Q: What does r²SCAN+U+rVV10 give for MnNbCl$_6$ (space group C2/c)?
A: The hole mass m$_h$ along the layers is 11 m_e, the density of states effective mass of holes is 6.3 m_e, the N$_V$ (300 K) is 4e+20 cm^-3, the VB1–VB2 splitting in the spin channel of the VBM is 0.00 eV and the energy spacing ΔE between the α- and β-spin valence-band tops is 1.32 eV.

Q: What does r²SCAN+rVV10 give for the rubidium plutonium iodide RbPuI4 (space group C2/m)?
A: The hole mass m$_h$ along the layers is 16 m_e, the density of states effective mass of holes is 8.9 m_e, the N$_V$ (300 K) is 6.7e+20 cm^-3, the VB1–VB2 splitting in the spin channel of the VBM is 0.00 eV and the energy spacing ΔE between the α- and β-spin valence-band tops is 0.72 eV.